| compound | space group | theory | remark | result |
|---|---|---|---|---|
| CaIr2SiP | I4mm | rSCAN | - | unit cell volume (Z = 2) 161.9 Å³ |
| Ta3NbP4 | C2, No. 5 | PBE | - | unit cell volume 254.9 Å³; number of formula units Z 2 |
| MnAlO3 | R-3 | PET-OMat-S (machine-learned potential) | not the ground state | cell volume (hexagonal axes, Z = 6) 290.6 Å³; volume per atom 9.687 Å³ |
| C15 TaV2 | Fd-3m, No. 227 | PET-OMat-S (machine-learned potential) | - | unit cell volume 363.2 Å³; number of atoms in the cell 24; volume per atom 15.13 Å³ |